Calculated properties

crystal; space group; case; functional; remark; result
IrPd₇Pt₄; #164; -; r²SCAN; -; "average Bader volume of Ir 15.3 Å³; average Bader volume of Pd 14.3 Å³; average Bader volume of Pt 16.0 Å³"
La2Pd5Ga4; Fmmm; -; r²SCAN; -; "Drude plasma energy ħΩ_p 3.02 eV; root mean square (RMS) electron velocity on the Fermi surface 3.44 ×10⁵ m/s; resistivity–mean free path product (ρλ) 19.8 ×10⁻¹⁶ Ω m²; minimum plasma frequency 2.77 eV; largest principal plasma frequency 3.29 eV; best-axis ρλ 17.9 ×10⁻¹⁶ Ω m²"
Cu3WTe4; P-43m; -; r²SCAN+rVV10; -; "volume dependence of the magnetic moment, ∂ln m/∂ln V 2.62; bulk modulus (K) 29.4 GPa"
In₃Ga₂N₄As; #160; under uniaxial strain of +2.25% in the [0001] direction, other dimensions fixed; LDA; -; density of states N(E) averaged over approximately EF ± 0.2 eV 0.040 states/eV per atom
Au3Pt on amorphous ZrO2; -; -; r²SCAN with HSE06 band edges; "a learned potential made the glass; doubtful"; p-type Schottky barrier 2.843 eV
Ba₆Sn₂N; #14; -; r²SCAN; -; "C44 15.4 GPa; C55 15.5 GPa; C66 14.9 GPa; C15 -0.5 GPa; C25 -1.3 GPa; C35 1.7 GPa"
BaMnWO₆; #149; (112̄0) surface plane, 10.2 Å thick; SevenNet-l3i5 (machine-learned potential); -; E_surf 0.79 J/m^2
BaLaAgTeS₂; #63; positive charge carriers (holes); HSE06 with spin–orbit coupling; -; "maximum power factor divided by relaxation time at room temperature 8.8 ×10¹⁰ W/(m K² s); maximum power factor divided by relaxation time at 600 K 16 ×10¹⁰ W/(m K² s); maximum power factor divided by relaxation time at 900 K 22 ×10¹⁰ W/(m K² s)"
HfTa5Mo6; Immm; -; r²SCAN; -; "ρ 13.63 g cm⁻³; ΔE vs. competing phases 36 meV/atom; cohesive energy per atom 6.81 eV atom⁻¹; DOS at EF 0.84 per eV per atom"
K₃AsSe₄; #62; -; r²SCAN+rVV10; -; "G 10.0 GPa; elastic modulus (E) 25.2 GPa; Poisson's ratio 0.26; ρ 3.39 g cm⁻³; bulk modulus (K) 17.7 GPa; universal elastic anisotropy index 0.40"
scheelite LuNbO₄; #88; Lu-on-Nb antisite defect (LuNb); HSE06; -; "transition level ε(+1/0) measured from the VBM 0.99 eV; transition level ε(+1/0) measured down from the CBM 4.36 eV; transition level ε(0/-2) measured from the VBM 1.21 eV; transition level ε(0/-2) measured down from the CBM 4.14 eV"
strontium ye'elimite (Sr₄Al₆O₁₂(SO₄)); #217; -; r²SCAN; -; energy spacing of the two uppermost valence bands 0.00 eV
CaYZn₂Ge₂; #164; -; r²SCAN; without LO-TO splitting; highest optical phonon frequency at Γ 259 cm-1
Sr₂LuSbO₆; #12; -; PBEsol; without LO-TO splitting; highest optical phonon frequency at Γ 739 cm-1
RbSH·H₂O; #36; -; r²SCAN+rVV10; -; "me* along a 0.39 m₀; effective mass of electrons along the crystallographic b axis 0.41 m₀; me*[001] 0.46 m₀"
Hf₆GeAs₂; #174; -; HSE06; -; calculated energy gap 0.00 eV